Simulation summary

* monoclinic RhZn3Sb3 in Pm: r2SCAN+rVV10 mass per unit volume 7.52 g/cm^3, formation energy ΔEcp relative to the most competing phases 80 meV per atom, cohesive energy (E_coh) 2.94 eV per atom, density of states at the Fermi level 0.27 per eV per atom
* paraelectric SrBi2Ta2O9 in I4/mmm: r2SCAN shifted to the HSE06 gap+SOC direct absorption onset at α = 1 μm⁻¹ 3.67 eV, calculated onset energy in excess of the band gap Eg 0.51 eV, direct absorption onset at α = 10 μm⁻¹ 4.30 eV, linear absorption coefficient (direct transitions, 589 nm) 0.00 per μm, ideal PCE at 0.5 μm absorber thickness (direct transitions only) 0.6 %
* monoclinic CaH2P2O7 in C2/c, yttrium dopant on a calcium site (Y_Ca), growth conditions giving the lowest defect formation energy: r2SCAN with HSE06 band edges (remark: further charges may be stable) formation energy with the Fermi level at midgap 1.07 eV
* orthorhombic Cu5ZnGe in Cmmm: r2SCAN unscreened free-carrier plasma energy ħω_p 6.58 eV, smallest principal Drude plasma energy ħω_p 6.08 eV, lowest plasmon energy ħω_pl 13.50 eV, plasmonic figure of merit −ε′/ε″ at 633 nm 1.4, fraction of incident sunlight absorbed by an opaque specimen 26 %, visible transmittance T_vis at a film thickness of 10 nm 36 %
* L-SbOF in Pnma, tin dopant on an antimony site (Sn_Sb): r2SCAN+rVV10 with HSE06 band edges spectral width of the emission at room temperature (e⁻ capture, initial q = 0) 0.65 eV
* triclinic BiCuMo2O8 in P1: r2SCAN+SOC (remark: The undoped crystal's own electrons and holes change the coefficient by 10 μV/K or more up to 10¹⁸ per cm³ at 600 K and up to 10²⁰ at 900 K, and the second set's often at heavier doping and lower temperature too. Those values, of which some even have their sign reversed, hang on the gap, and on giving electrons and holes the same relaxation time. r2SCAN usually makes a gap too narrow. HSE06 gives these bands a gap of 1.65 eV; The holes are so heavy that they may hop rather than move in bands, which the calculation assumes) intrinsic Seebeck coefficient at 600 K -489 uV/K, intrinsic Seebeck coefficient at 900 K -353 uV/K
* alpha-NaHg: r2SCAN wavelength of the reflectance dip 480 nm, reflectivity at the dip 17 %
* orthorhombic GaF3 in Cmcm, hole carriers: r2SCAN+SOC (remark: The holes are so heavy that they may hop rather than move in bands, which the calculation assumes) maximum PF/τ at room temperature 6.7 ×10¹⁰ W/(m K² s), maximum PF/τ at 600 K 8.6 ×10¹⁰ W/(m K² s), maximum PF/τ at 900 K 9.4 ×10¹⁰ W/(m K² s)
* tetragonal Ti2Mn2IrPtAl2 in P-4m2: r2SCAN calculated band gap including spin-orbit coupling 0.00 eV
* monoclinic PtBr4 in P2/c: HSE06 calculated minimum direct band gap 1.93 eV, calculated band gap including spin-orbit coupling 1.80 eV, calculated min. direct gap (incl. SOC) 1.91 eV
* tetragonal Sr2ScO3Cl in P4/nmm: r2SCAN stiffness matrix element C11 160 GPa, stiffness matrix element C12 70.3 GPa, stiffness matrix element C13 43.1 GPa, stiffness matrix element C33 107 GPa, stiffness matrix element C44 41.6 GPa, stiffness matrix element C66 72.2 GPa
* V3CAs in Cmcm: r2SCAN mass per unit volume 6.65 g/cm^3, formation energy ΔEcp relative to the most competing phases 23 meV per atom, cohesive energy (E_coh) 5.50 eV per atom, density of states at the Fermi level 0.66 per eV per atom
* PbBi2Ta2O9 in Cmcm: r2SCAN average QTAIM atomic volume of Pb 18.2 Å3, average QTAIM atomic volume of Bi 19.2 Å3, average QTAIM atomic volume of Ta 9.0 Å3, average QTAIM atomic volume of O 13.1 Å3
* monoclinic Sr6AlMo3O14 in C2: r2SCAN+U (remark: without LO-TO splitting) top zone-centre optical mode 774 cm⁻¹
* MnRh in Cmmm: r2SCAN unscreened free-carrier plasma energy ħω_p 4.01 eV, smallest principal Drude plasma energy ħω_p 2.99 eV, lowest plasmon energy ħω_pl 22.17 eV, plasmonic figure of merit −ε′/ε″ at 633 nm 0.05, fraction of incident sunlight absorbed by an opaque specimen 36 %, visible transmittance T_vis at a film thickness of 10 nm 13 %
* TiSi on GaSb(001): r2SCAN energy per unit interface area 1.16 J m⁻²